We ran r²SCAN on Co2VGe in Fm-3m, #225 and found that its energy above the hull (EAH) is 37 meV per atom, its cohesive energy is 4.74 eV per atom, its density of states at the Fermi level is 0.73 per eV per atom, its unenhanced Sommerfeld coefficient γ is 6.88 mJ/(mol K²) and its volumetric mass density is 8.55 g cm⁻³. When CoGaAl in Cmcm, #63 is calculated with PET-MAD, harmonic, on a structure that the potential relaxed and DFT didn't, the first phononic band gap edge ratio from a machine-learned interatomic potential (upper/lower, 1 when there is no gap) is 1, the vibrational zero-point energy calculated with a machine learning force field is 44.2 meV per atom and the vibrational entropy at 298 K from a machine-learning potential is 78.0 J/(mol K). When t-hafnium oxide (HfO2) (at 7.5 GPa) is calculated with GGA-PBEsol, the entropy at 298.15 K is 56.91 J/(mol K). In the lab, HfO2 (phase not stated) at ambient pressure shows a standard entropy of 59.3 J/(mol K) (298 K). We ran r²SCAN on Ba2PtAu3Ga4 in P-4m2, #115 and found that its energy above the hull (EAH) is 23 meV per atom, its cohesive energy is 3.82 eV per atom, its density of states at the Fermi level is 0.52 per eV per atom, its unenhanced Sommerfeld coefficient γ is 12.1 mJ/(mol K²), its volumetric mass density is 9.95 g cm⁻³ and its formation energy per atom including spin-orbit coupling is -0.682 eV per atom. We ran PBEsol+DMFT on Sc3RuPt2 in P-3m1, #164 and found that its Sommerfeld coefficient γ is 8.034 mJ/(mol K²). When ordered TiCo2Ga0.5Al0.5 in P4/mmm, #123 is calculated with r²SCAN, the energy above the hull (EAH) is 0.0 meV per atom, the cohesive energy is 4.89 eV per atom, the density of states at the Fermi level is 0.25 per eV per atom, the unenhanced Sommerfeld coefficient γ is 2.32 mJ/(mol K²) and the volumetric mass density is 7.22 g cm⁻³. We ran r2SCAN+rVV10 on FeAuSb6 in C2/m, #12 and found that its energy above the hull (EAH) is 42 meV per atom, its cohesive energy is 3.17 eV per atom, its density of states at the Fermi level is 0.36 per eV per atom, its unenhanced Sommerfeld coefficient γ is 6.80 mJ/(mol K²), its volumetric mass density is 8.00 g cm⁻³ and its formation energy per atom including spin-orbit coupling is 0.018 eV per atom. When Sr3Au8Bi in R3m is calculated with r²SCAN, the energy above the hull (EAH) is 101 meV per atom, the cohesive energy is 3.47 eV per atom, the density of states at the Fermi level is 0.33 per eV per atom, the unenhanced Sommerfeld coefficient γ is 9.4 mJ/(mol K²), the volumetric mass density is 12.54 g cm⁻³ and the formation energy per atom including spin-orbit coupling is -0.557 eV per atom. When LaMgAu2Zn in I-4m2, #119 is calculated with r²SCAN, the energy above the hull (EAH) is 5 meV per atom, the cohesive energy is 3.47 eV per atom, the density of states at the Fermi level is 0.58 per eV per atom, the unenhanced Sommerfeld coefficient γ is 6.85 mJ/(mol K²), the volumetric mass density is 9.50 g cm⁻³ and the formation energy per atom including spin-orbit coupling is -0.698 eV per atom. When hexagonal molybdenum phosphide (MoP) is calculated with PET-OMAD-S (machine-learned potential), the lowest zone-centre optic mode frequency (negative when imaginary) is 394.6 cm⁻¹, the mean coefficient of linear thermal expansion at T = 300 K is 6.389 ppm/K, the linear thermal expansion coefficient perpendicular to the c axis at 300 K is 8.634 ppm/K, the c-axis coefficient of thermal expansion (CTE) at 300 K is 1.900 ppm/K, the average Grüneisen parameter at 300 K is 1.621 and the C_p(300 K) is 42.66 J/(mol K). When Hf5ZnSb3 in P63/mcm, #193 is calculated with r²SCAN, the C_V,m at 50 K is 86.4 J/(mol K), the C_V,m at 100 K is 165.6 J/(mol K), the C_V,m at 200 K is 207.0 J/(mol K), the C_V,m at 298 K is 216.0 J/(mol K), the C_V,m at 600 K is 222.3 J/(mol K) and the C_V,m at 1000 K is 224.1 J/(mol K). When Mn2FeGe in P4/mmm is calculated with r²SCAN, the energy above the hull (EAH) is 28 meV per atom, the cohesive energy is 3.86 eV per atom, the density of states at the Fermi level is 0.59 per eV per atom, the unenhanced Sommerfeld coefficient γ is 5.56 mJ/(mol K²) and the volumetric mass density is 7.53 g cm⁻³. We ran PBEsol+DMFT on a (11-20) slab of VPdS2 in P-6m2, #187 (6.1 Å film) and found that its Sommerfeld coefficient γ is 9.184 mJ/(mol K²). When CaFe2Al3 in P4/mmm, #123 (+3.38% shear strain between [110] and [001]) is calculated with PBEsol+DMFT, the Sommerfeld coefficient γ is 64.56 mJ/(mol K²). When CsYSc4Zr2N8 in R-3m, #166 is calculated with r2SCAN, harmonic, the r2SCAN zero-point vibrational energy is 63.2 meV per atom and the phonon entropy at 298 K calculated with r2SCAN is 304 J/(mol K). We ran r2SCAN, quasi-harmonic to first order, at constant pressure, with the electrons' part, if any on hafnium germanate (HfGeO4) in I41/amd, #141 and found that its C_P (r²SCAN, T = 300 K) is 109.2 J/(mol K).